PBEsol run on YHf2Ta6N10 [Pm] finished: unit-cell volume = 220.0 Å³, number of atoms in the cell = 19, volume per atom = 11.58 Å³
PBEsol run on Tl2CuAgCl6 [I4/mmm, No. 139] finished: cell volume V = 467.0 Å³, number of formula units Z = 2